DFT results

PET-OMAD-S (machine-learned potential) gives CaMg3O4 (space group Pm-3m) a volume of the unit cell (Z = 1) of 85.10 Å³.

r2SCAN+D3 predicts that P2NH3F2 (space group Cc) has a volume of the unit cell of 433.9 Å³ and a number of formula units Z of 4.

LDA gives periclase (magnesia) a volume of the unit cell of 72.18 Å³, a number of formula units Z of 4 and a volume per atom of 9.022 Å³.

r2SCAN+D3(BJ) gives Al4Te2SeS (space group P3m1) a volume of the unit cell of 216.5 Å³ and a number of formula units Z of 1.

PET-OMAD-S (machine-learned potential) gives MoAlB MAB phase (space group Cmcm) a volume of the unit cell (Z = 4) of 137.5 Å³ and a volume per atom of 11.46 Å³.

PET-OMat-S (machine-learned potential) gives rock-salt terbium mononitride a volume of the unit cell (Z = 4) of 120.8 Å³ and a volume per atom of 15.10 Å³.

r²SCAN predicts that MgBaO2 (space group P4/nmm) has a volume of the unit cell of 120.8 Å³ and a number of atoms in the cell of 8.

PET-OMat-S (machine-learned potential) predicts that AlRu2Ti3 (space group P4/mmm) has a volume of the unit cell (Z = 1) of 90.46 Å³.

GGA-PBEsol gives Mg4CuAs3 (space group P-6m2) a volume of the unit cell (8 atoms) of 167.9 Å³.

r²SCAN predicts that Ir3Al4 (space group R-3m) has a volume of the unit cell (hexagonal axes) of 310.8 Å³ and a number of atoms in the cell of 21.

r²SCAN gives Al8MoTi3 (space group Cm) a volume of the unit cell of 370.9 Å³, a number of formula units Z of 2 and a volume per atom of 15.45 Å³.

SevenNet-0 (machine-learned potential) gives NiIrBa2O6 (space group Fm-3m) a volume of the unit cell of 547.0 Å³, a number of formula units Z of 4 and a volume per atom of 13.68 Å³.

PET-OMAD-S (machine-learned potential) gives Sn2Ti3Zr3Si (space group P-62m) a volume of the unit cell (Z = 1) of 174.0 Å³.

rigid-ion Morse (force field) predicts that K2NiF4-type C2S has a volume of the unit cell (Z = 2) of 154.0 Å³.

MACE-MPA-0 (machine-learned potential) gives PtHfSi (space group P-62m) a volume of the unit cell (Z = 3) of 146.2 Å³.

HSE06 gives ordered In0.75Ga0.25P (space group I-42m) a volume of the unit cell of 388.1 Å³ and a number of atoms in the cell of 16.